Within optB88-vdW, SnTaS<sub>4</sub> (space group P-3m1, trigonal) is found to have a unit-cell volume (Z = 2) of 256.2 Å³.
Within LDA, KAlSe2 (space group I-42d) is found to have a conventional cell volume of 429.8 Å³, a number of formula units Z of 4 and a volume per atom of 26.86 Å³.